Computed values

Ca3Dy2O6 [C2/m] was studied in r2SCAN, where its unit cell volume (22 atoms) equals 330.2 Å³.